DFT results

formula	space group	system	method	impurity acceptor level depth, measured from the closest band edge [eV]
gallium orthoniobate (GaNbO4)	C2/m, no. 12	Zn_Ga center	derived from HSE06, and from the study of a defect (r²SCAN, against HSE06's band edges, with one trapped carrier's self-interaction removed)	1.42